Q: What does DFT (r2SCAN) give for zinc sulphide (ZnS) (#186)?
A: The phonon cutoff frequency is 343 cm⁻¹, the highest Γ-point LO phonon wavenumber is 343 cm⁻¹, the mean vibrational frequency is 213 cm⁻¹, the Debye temperature θ_D from the average phonon frequency is 409 K, the widest phononic band gap is 62 cm⁻¹ and the ZPE is 39.7 meV per atom.
When ZnS (phase not stated) is measured, the Debye temperature is 315 K (calorimetric, low-temperature limit). When ZnS (zincblende, F-43m) is measured, the zone-centre LO phonon is 350.5 cm⁻¹.

Q: What does r2SCAN+U give for CoFeF4 (cobalt iron fluoride) (#14)?
A: The phonon cutoff frequency is 530 cm⁻¹, the highest Γ-point LO phonon wavenumber is 530 cm⁻¹, the mean vibrational frequency is 265 cm⁻¹, the Debye temperature θ_D from the average phonon frequency is 508 K, the widest phononic band gap is 0 cm⁻¹ and the ZPE is 49.2 meV per atom.

Task: estimate the r2SCAN+U result for Rb2Nb6VCl18 (R-3).
Answer: phonon cutoff frequency 369 cm⁻¹, mean vibrational frequency 191 cm⁻¹, Debye temperature θ_D from the average phonon frequency 366 K, widest phononic band gap 23 cm⁻¹, ZPE 35.5 meV per atom and c_V(298 K) 0.437 kJ/(kg K)

Q: What does DFT (r2SCAN) give for YWN3 (yttrium tungsten nitride) (#6)?
A: The phonon cutoff frequency is 1017 cm⁻¹, the highest Γ-point LO phonon wavenumber is 1017 cm⁻¹, the mean vibrational frequency is 396 cm⁻¹, the Debye temperature θ_D from the average phonon frequency is 759 K, the widest phononic band gap is 79 cm⁻¹ and the ZPE is 73.6 meV per atom.

Task: estimate the DFT (r2SCAN) result for BaAgRu2O8 (C2/m) (remark: has imaginary modes; may be too low, without LO-TO splitting).
Answer: phonon cutoff frequency 849 cm⁻¹

Task: estimate the r2SCAN+U result for SrNiSi2O6 (#15).
Answer: phonon cutoff frequency 1132 cm⁻¹, highest Γ-point LO phonon wavenumber 1104 cm⁻¹, mean vibrational frequency 457 cm⁻¹, Debye temperature θ_D from the average phonon frequency 876 K, widest phononic band gap 155 cm⁻¹ and ZPE 84.9 meV per atom

Q: What does DFT (r2SCAN) give for rubidium tetrafluoroberyllate (Rb2BeF4) (#62)?
A: The phonon cutoff frequency is 884 cm⁻¹, the highest Γ-point LO phonon wavenumber is 884 cm⁻¹, the mean vibrational frequency is 280 cm⁻¹, the Debye temperature θ_D from the average phonon frequency is 537 K, the widest phononic band gap is 243 cm⁻¹ and the ZPE is 52.0 meV per atom.

Task: estimate the r2SCAN+rVV10 result for AsTeCl (#156).
Answer: phonon cutoff frequency 262 cm⁻¹, highest Γ-point LO phonon wavenumber 257 cm⁻¹, mean vibrational frequency 124 cm⁻¹, Debye temperature θ_D from the average phonon frequency 238 K, widest phononic band gap 0 cm⁻¹ and ZPE 23.0 meV per atom